Computed values

Bi2 Ca1 O6 (space group P-31m, No. 162)
functional: DFT-r2SCAN
total spin moment: 0.00 μB per formula unit